DFT results

* Na5AgAs2 [C2/m]: DFT (r2SCAN) unit cell volume 375.1 Å³, number of formula units Z 2
* Hf2BCl2 [P6_3/mmc]: r2SCAN+rVV10 cell volume 191.2 Å³, number of atoms in the cell 10
* ordered PbZr0.5Ti0.5O3 [P4/mmm]: BLYP conventional cell volume 140.2 Å³, number of atoms in the cell 10, volume per atom 14.02 Å³
* Ba7CuAl17Se32 [P1]: DFT (r2SCAN) unit cell volume (Z = 1) 1635 Å³, volume per atom 28.69 Å³
* LiZnPO4 [Pnma]: DFT (PBEsol) cell volume (Z = 4) 282.2 Å³
* Al5InP3As3 [Pm]: DFT (PBEsol) unit cell volume 268.7 Å³, number of formula units Z 1
* cadmium zinc oxide Cd3ZnO4 [Pmn2_1]: r2SCAN+rVV10 volume of the conventional unit cell 237.6 Å³, number of formula units Z 2, volume per atom 14.85 Å³
* CdCl2-type nickelous chloride: rev-vdW-DF2 cell volume (hexagonal axes) 173.5 Å³, number of formula units Z 3
* niobium vanadium oxide NbV3O6 [R3]: r2SCAN+U unit cell volume (hexagonal axes, Z = 3) 321.9 Å³
* Na4BN2Cl [P4/mmm]: DFT (PBEsol) volume of the unit cell (8 atoms) 206.7 Å³
* tantalum zinc sulfide Ta2ZnS4 [P-3m1]: PBE+D3(BJ) conventional cell volume 117.9 Å³, number of formula units Z 1
* ordered Hf0.5Zr0.5SeS2 [Pm]: r2SCAN+D4 unit cell volume 174.7 Å³, number of atoms in the cell 8, volume per atom 21.84 Å³
* B1 common salt: PET-OMAD-S (machine-learned potential) volume of the unit cell (8 atoms) 176.6 Å³, volume per atom 22.08 Å³
* Bi7O5F11 [C2]: vdW-DF2 unit cell volume 743.8 Å³, number of atoms in the cell 46
* SnGePb4 [P-3m1]: PET-OMAD-S (machine-learned potential) conventional cell volume (12 atoms) 441.9 Å³
* rubidium lithium rhodium fluoride RbLiRhF6 [P312]: DFT (PBEsol) volume of the unit cell 146.2 Å³, number of formula units Z 1
* base-centered orthorhombic (BCO) titanium nickelide: EAM (force field) (remark: doubtful: it relaxed to a cell whose proportions differ from the given one's by over 8%) conventional cell volume 113.9 Å³, number of atoms in the cell 8, volume per atom 14.23 Å³
* GeSi3O8 [P321]: rigid-ion Morse (force field) unit cell volume 422.6 Å³, number of formula units Z 2, volume per atom 17.61 Å³
* HfSnGe2O8 [P2/m]: DFT (PBEsol) volume of the unit cell (12 atoms) 130.6 Å³
* GeHf3O8 [C2]: PET-OMat-S (machine-learned potential) unit cell volume (24 atoms) 669.3 Å³
* V6CrCo [Pm-3]: DFT (r2SCAN) unit cell volume (Z = 1) 101.1 Å³
* cesium silver fluoride Cs2AgF5 [P4/mmm]: PET-MAD-S 1.6 (machine-learned potential) unit cell volume (8 atoms) 177.1 Å³, volume per atom 22.14 Å³
* InBPAs [R3m]: DFT (PBEsol) cell volume (hexagonal axes, 12 atoms) 230.3 Å³
* intermetallic Ru3PtNiAl5 [P4mm]: SevenNet-l3i5 (machine-learned potential) unit cell volume 135.5 Å³, number of formula units Z 1
* CsCl-type TlBr [Pm-3m]: DFT-LDA conventional cell volume 56.05 Å³, number of atoms in the cell 2, volume per atom 28.02 Å³
* intermetallic CsNa2Au3Bi2 [R-3m]: hybrid DFT (HSE06) unit cell volume (hexagonal axes) 746.3 Å³, number of formula units Z 3
* intermetallic Fe2Ni3 [I4/mmm]: DFT (r2SCAN) unit cell volume (10 atoms) 110.3 Å³
* intermetallic VFeCoZn [F-43m]: SevenNet-l3i5 (machine-learned potential) volume of the unit cell (16 atoms) 187.3 Å³
* intermetallic IrRhCo2 [R-3m]: SevenNet-0 (machine-learned potential) unit-cell volume (hexagonal axes) 151.2 Å³, number of atoms in the cell 12, volume per atom 12.60 Å³
* intermetallic ScVMnCo [P4mm]: DFT (PBEsol) conventional cell volume 51.88 Å³, number of atoms in the cell 4
* Ni3GeTe4 [I-42m]: PET-OMat-S (machine-learned potential) cell volume (Z = 2) 399.9 Å³
* zirconium tantalum titanium silicide ZrTaTi2Si4 [Pm]: optPBE-vdW volume of the conventional unit cell (Z = 1) 127.5 Å³